## HfSi2(010) [Cmcm]/CdS(100) [F-43m] junction
r2SCAN+rVV10 results
shortest distance across: 2.53 Å
interface dipole: -2.53 eV

## C8H9F8N4NiP in No. 129
r2SCAN+rVV10 results
mean electron effective mass: 4.50 m_e

## Ga2Rh3Y in No. 191
DFT (r2SCAN) results
plasma frequency: 4.97 eV
rms Fermi velocity: 5.74 ×10⁵ m/s
resistivity times mean free path: 13.1 ×10⁻¹⁶ Ω m²
lowest plasma frequency: 2.80 eV
highest plasma frequency: 7.65 eV
resistivity times mean free path along best axis: 6.29 ×10⁻¹⁶ Ω m²

## KCl(100) [Fm-3m]/YNiSb(100) [F-43m] junction
r2SCAN+rVV10 results
work of separation: 0.705 J/m²
interface dipole: -2.38 eV

## CoGeV6 in No. 200
r2SCAN with spin–orbit coupling results
orbital moments (spins along c, V): -0.004 μB
orbital moments (spins along c, Co): 0.039 μB
orbital moments (spins along a, V): -0.002 μB

## SbAsTe3 in C2/m, (100) surface, ending in Te over AsTe
r2SCAN+rVV10 results
tensile surface stress averaged over directions: 0.0 N/m

## R-diniobium pentoxide in No. 12
GW (G0W0 from r2SCAN) results
calculated least direct gap: 4.73 eV
quasiparticle weight at valence top: 0.74
quasiparticle weight at conduction bottom: 0.79
calculated band gap with spin-orbit coupling: 4.09 eV
calculated least direct gap with spin-orbit coupling: 4.73 eV
expt.: Nb2O5 (orthorhombic, Pbam): band gap 3.5 eV; Nb2O5 (phase not stated): band gap 3.4 eV (n-type)

## amorphous Sb39Te21Se40 (at.%)
r2SCAN+rVV10 results
remark: a learned potential made the glass; this method failed its lab check; its conductivities tend to be low
Allen-Feldman thermal conductivity (100 K): 0.158 W/(m K)
Allen-Feldman thermal conductivity (150 K): 0.168 W/(m K)
Allen-Feldman thermal conductivity (200 K): 0.172 W/(m K)
Allen-Feldman thermal conductivity (250 K): 0.173 W/(m K)
Allen-Feldman thermal conductivity (400 K): 0.175 W/(m K)
Allen-Feldman thermal conductivity (500 K): 0.176 W/(m K)

## AlCa3Ni3 in No. 63
DFT (r2SCAN) results
phonon-limited resistivity at 300 K along the best direction in r2SCAN, with any correction for spin-orbit coupling: 12.48 μΩ cm

## BiCa2Pd4Sn3 in No. 115
DFT (r2SCAN) results
reflectance (450 nm): 34 %
reflectance (550 nm): 61 %
reflectance (633 nm): 70 %
reflectance (650 nm): 71 %

## barium manganese trioxide in No. 186, structure from r2SCAN with a Hubbard U correction
DFT (PBEsol) results
remark: on the structure from r²SCAN+U, of the electrons alone, at long wavelengths
refractive index: 2.43
birefringence: 0.842

## CHfNNb in No. 109
DFT (PBEsol) results
remark: without LO-TO splitting
highest zone-center phonon frequency: 638 cm-1

## Ba3MnO9Sn2 in No. 164
r2SCAN+U results
distance to the next valence band of its spin: 0.00 eV

## MgGaAlTe2Se2 in P1
r2SCAN+rVV10 results
elastic constant (C11): 50.8 GPa
elastic constant (C12): 22.9 GPa
elastic constant (C13): 31.4 GPa
elastic constant (C22): 51.3 GPa
elastic constant (C23): 30.4 GPa
elastic constant (C33): 51.1 GPa

## Ba3AcSb3 in Cc
r2SCAN+rVV10 results
formation energy: -1.39 eV/atom

## DyNaS2 in No. 166
DFT (r2SCAN) results
rms displacement at 298 K (Na, c): 0.121 Å
rms displacement at 298 K (Na, perpendicular to c): 0.134 Å
rms displacement at 298 K (Dy, c): 0.097 Å
rms displacement at 298 K (Dy, perpendicular to c): 0.078 Å
rms displacement at 298 K (S, c): 0.092 Å
rms displacement at 298 K (S, perpendicular to c): 0.087 Å